Simulation summary

Q: What does r2SCAN+rVV10 give for a film of ε-Cu₁₅Si₄ (110) on tetragonal molybdenum dioxide (100), lattice match 2?
A: The work of separation is 1.28 J/m², the shortest distance across is 1.88 Å and the contact potential is -1.64 eV.

Q: What does r2SCAN+rVV10 give for P4/mbm Hf3Si2(110) on Fm-3m CaO(100), fit 2 (remark: this method failed a lab check: work of separation)?
A: The work of separation is 1.37 J/m².

Task: estimate the r2SCAN+rVV10 result for a film of δ-ZnCl₂ (010) on monoclinic gallium oxide (100).
Answer: work of separation 0.479 J/m², shortest distance across 2.09 Å and interface dipole 1.28 eV

Q: What does r2SCAN+rVV10 give for a film of trigonal magnesium iodide (0001) on cubic SnF₃ (111)?
A: The work of separation is 0.136 J/m², the shortest distance across is 3.35 Å and the interface dipole is -0.231 eV.